First-principles data

r2SCAN+rVV10 gives TlYCl4 [C2/c] a mean atoms-in-molecules (AIM) basin volume for Tl of 31.7 Å³, a mean atoms-in-molecules (AIM) basin volume for Y of 14.3 Å³ and a mean atoms-in-molecules (AIM) basin volume for Cl of 32.5 Å³.